With r2SCAN with HSE06 band edges, we obtain for an interstitial H atom (H_i) in tricalcium tungstate (space group R-3) (under the most favorable growth conditions for the defect) an energy of formation for net charge +1 with the electron chemical potential at the VBM of -2.22 eV, an energy of formation for net charge 0 with the electron chemical potential at the VBM of 1.42 eV and an energy of formation for net charge -1 with the electron chemical potential at the VBM of 5.98 eV. Calculations on a Ga-on-In antisite defect (Ga_In) in luzonite-type In0.25Ga0.75As (under the most favorable growth conditions for the defect) with r2SCAN+rVV10 with HSE06 band edges (remark: Its formation energy is below zero at every Fermi level, so either the crystal takes up this defect in bulk, or a competing phase that would limit it isn't listed) yield an energy of formation for net charge 0 with the electron chemical potential at the VBM of -0.16 eV. With r2SCAN+rVV10 with HSE06 band edges, we obtain for Nb at the W position (Nb_W) in 2H-tungsten disulfide (under the most favorable growth conditions for the defect) an energy of formation for net charge 0 with the electron chemical potential at the VBM of 0.23 eV and an energy of formation for net charge -1 with the electron chemical potential at the VBM of 0.32 eV. With r2SCAN with HSE06 band edges, we obtain for interstitial H in β-CdP2 (space group P43212) (in the growth that favours it most) an energy of formation for net charge +1 with the electron chemical potential at the VBM of 0.41 eV, an energy of formation for net charge 0 with the electron chemical potential at the VBM of 2.43 eV and an energy of formation for net charge -1 with the electron chemical potential at the VBM of 3.30 eV. Calculations on interstitial Pd in CdPdF6 (space group R-3) (in the growth that favours it most) with r2SCAN with HSE06 band edges (remark: further charges may be stable) yield an energy of formation for net charge +1 with the electron chemical potential at the VBM of -0.52 eV. Calculations on Si on B's site in RbNa2BO3 (space group Pmmn) (in the growth that favours it most) with r2SCAN with HSE06 band edges yield an energy of formation for net charge +1 with the electron chemical potential at the VBM of -0.61 eV, an energy of formation for net charge 0 with the electron chemical potential at the VBM of 1.83 eV and an energy of formation for net charge -1 with the electron chemical potential at the VBM of 5.82 eV. With r2SCAN with HSE06 band edges, we obtain for Mg at the Sc position (Mg_Sc) in scandium tungstate (space group Pbcn) (under the most favorable growth conditions for the defect) an energy of formation for net charge +1 with the electron chemical potential at the VBM of 2.08 eV, an energy of formation for net charge 0 with the electron chemical potential at the VBM of 2.42 eV and an energy of formation for net charge -1 with the electron chemical potential at the VBM of 3.74 eV. Calculations on F at the S position (F_S) in Cu3PSe2S2 (space group Pmn2_1) (under the most favorable growth conditions for the defect) with r2SCAN with HSE06 band edges yield an energy of formation for net charge -1 with the electron chemical potential at the VBM of 2.15 eV.